KCl₂ [C2/m] | HSE06 hybrid DFT | softest optical mode frequency at q = 0 (negative if unstable) 41.87 cm⁻¹
CaAg₂La [Immm] | r2SCAN meta-GGA | D(E) averaged from about 0.4 eV below to about 0.4 eV above EF 0.700 states/eV per atom | highest phonon frequency at q = 0 for the cell used in the calculation 166.1 cm⁻¹
Ag4PtSe3 [I4/m] | r2SCAN+rVV10 | calculated bandgap 0.00 eV
YMgGa [P-62m] | r2SCAN meta-GGA | modulus of elasticity in shear 53.4 GPa | Young's modulus E 125 GPa | transverse contraction ratio 0.17 | theoretical density 4.50 g/cm^3 | bulk modulus under hydrostatic loading 64.3 GPa | elastic anisotropy index Aᵁ 0.24
Fr₂CsAuF₆ [Fm-3m] | DFT (PBEsol) | mean atomic volume 22.7 Å^3/atom
Y₂OS₂ [P2₁/c] | HSE06 hybrid DFT | calculated minimum direct band gap 3.707 eV
BaPt [P6₃/mmc] | r2SCAN meta-GGA | unscreened Drude plasma frequency ħω_p 2.41 eV | lowest of the three principal unscreened plasma energies 2.23 eV | ħω of the lowest plasmon 7.66 eV | percentage of solar radiation absorbed by an opaque slab 59 % | VLT (10 nm film) 54 % | spectral width of the hyperbolic regime 0.18 eV
Ba₃ZrSn₂O₉ [P-3m1] | r2SCAN meta-GGA | B/G 1.60 | compressional wave velocity 6.57 km/s | transverse speed of sound 3.84 km/s | average sound velocity 4.25 km/s | ΘD 521 K | κph,min 1.3 W m⁻¹ K⁻¹
CaBeAsF [P4/nmm] | an optimally tuned hybrid with spin-orbit coupling | calculated bandgap 2.09 eV
amorphous (Al₂O₃)₀.₃₄₄(Y₂O₃)₀.₁₈₃(SiO₂)₀.₂₉(HfO₂)₀.₁₈₃ | r2SCAN meta-GGA (remark: a learned potential made the glass) | low-frequency dielectric constant 10.7
ordered CuAlSe₁.₅S₀.₅ [C2], at 600 K | r2SCAN meta-GGA | ω at 50% κph accumulation (100 nm grains) 43 cm⁻¹ | ω at 90% κph accumulation (100 nm grains) 98 cm⁻¹
CaGa2Br6 [R3] | r2SCAN+rVV10 | Ga–Ga nearest-neighbor distance 2.36 Å | Ga–Br nearest-neighbor distance 2.39 Å | Ca–Br nearest-neighbor distance 2.95 Å
Ca₅Nb₄O₁₅ [P-3m1], n-type carriers | HSE06+SOC | maximum power factor divided by relaxation time at 300 K 21 ×10¹⁰ W/(m K² s) | maximum power factor divided by relaxation time at 600 K 44 ×10¹⁰ W/(m K² s) | maximum power factor divided by relaxation time at 900 K 58 ×10¹⁰ W/(m K² s)
Fe₄Ni₁₅Ir [P4/mmm] | r2SCAN meta-GGA | calculated bandgap 0.00 eV
Zr₆Sn₂O [Fm-3m] | PET-OMat-S (machine-learned potential) | mean atomic volume 20.2 Å^3/atom
Sr₃Lu₄O₉ [R32] | r2SCAN meta-GGA | particle elongation (Gibbs–Wulff construction) 1.049 | flatness of the minimum-surface-energy crystal shape 1 | area-averaged γ of the equilibrium crystal shape (ECS) 1.14 J/m² | E_form (5 nm NP) -3.343 eV atom⁻¹ | degree of sphericity of the equilibrium crystal habit 0.93
ZrTa₃Sn₂ [Fmm2] | DFT (PBEsol) | mean atomic volume 19.8 Å^3/atom
TlAuI₆ [P-1] | r2SCAN+rVV10 | E_above_hull 14 meV/atom | crystal binding energy relative to isolated atoms 2.07 eV atom⁻¹ | theoretical density 6.06 g/cm^3 | ΔEf with SOC -0.181 eV atom⁻¹
MnScPaO6 [P312] | r2SCAN+U | per-atom electron population of the occupied Mn(3d) states 4.8 | occupied Mn 3d band center relative to the valence band maximum -3.78 eV | per-atom electron population of the occupied Sc(3d) states 1.2 | occupied Sc 3d band center relative to the valence band maximum -2.68 eV | per-atom electron population of the occupied Pa(6d) states 1.5 | occupied Pa 6d band center relative to the valence band maximum -3.22 eV
double perovskite LiSr₂ReO₆ [I4/m] | the study of doping limits (r2SCAN, against HSE06's band edges) | n-type dopability limit below the conduction-band minimum (CBM) -1.17 eV | VBM-referenced Fermi energy at the hole-doping limit 1.66 eV | lesser of the p-type doping limit above EV and the n-type doping limit below EC -1.17 eV
LaAg(SO4)2 [P-1] | r2SCAN meta-GGA | dE_g/dP 21.2 meV/GPa | calculated band gap volume deformation potential -1.53 eV | calculated rate of change of the minimum vertical gap with the natural logarithm of volume -1.50 eV | bulk modulus under hydrostatic loading 72.4 GPa
Ti2NbPt [P42/mmc] | r2SCAN meta-GGA | Vzz at the Ti nucleus 3.09 ×10²¹ V/m² | electric field gradient asymmetry η at the titanium nucleus 0.01 | magnitude of e²qQ/h at the Ti site 18.4 MHz | Ti NQR frequency ν_NQR (highest line) 3.95 MHz | Vzz at the Nb nucleus 12.5 ×10²¹ V/m² | electric field gradient asymmetry η at the niobium nucleus 0.00
Al₂IrO₆ [P4₂/mnm] | r2SCAN meta-GGA | single-axis rms displacement u_rms (Al, 298 K) 0.058 Å | single-axis rms displacement u_rms (Ir, 298 K) 0.043 Å | single-axis rms displacement u_rms (O, 298 K) 0.063 Å
Sr₂NbN₃ [Cmc2₁] | r2SCAN meta-GGA | effective mass of holes in the c direction 3.1 m₀ | hole effective mass along the a axis 4.2 m₀ | hole effective mass along b 11 m₀
amorphous Ge20Sb15Te37Se28 | r2SCAN+rVV10 (remark: a learned potential made the glass) | ion-clamped dielectric constant 12.5 | εs 28.1
Ge3Si6C [Cm] | HSE06 hybrid DFT | mean atomic volume 18.7 Å^3/atom
Nb₃Fe₈Ir [R3m] | r2SCAN meta-GGA | magnetization 1.32 T | spin polarization of the density of states at the Fermi level 0.0 %
boron disulfide (BS₂) [P2₁/c], hole carriers | r2SCAN+SOC | maximum power factor divided by relaxation time at 300 K 12 ×10¹⁰ W/(m K² s)
P-3m1 CaMg2N2(10-11) on P63mc BeO(10-10) | r2SCAN+rVV10 with HSE06 band edges | valence band step from the substrate to the film 4.02 eV | conduction band step from the substrate to the film -2.27 eV
CuInSiS₄ [I-4] | DFT-LDA | calculated minimum direct band gap 1.616 eV
RbClF6 [R-3m] | r2SCAN meta-GGA | softest optical mode frequency at q = 0 (negative if unstable) -38.67 cm⁻¹ | orientationally averaged electronic relative permittivity εr,∞ 2.392 | isotropically averaged refractive index n(λ → ∞) 1.547 | optical birefringence (extraordinary minus ordinary) 0.031
P41212 SiO2(101) on C2/c Ta2O5(100) | r2SCAN+rVV10 with HSE06 band edges | valence band step from the substrate to the film -0.495 eV | conduction band step from the substrate to the film 2.37 eV; vs experiment: the interface of SiO2 with Ta2O5: conduction band offset = 3.1 eV (in size, film)